Computed values

formula  symmetry  functional  remark  semilocal E$_{g}$(surface)/E$_{g}$(bulk) [%]
Hg1 Se4 Si1 Tl2  I$\bar{4}$2m  derived from a search for surface states (r²SCAN+rVV10)  may differ on a face or cut of like energy  100
Ba2 Ge3 O10 Si1  C2/m  derived from a search for surface states (r²SCAN)  -  100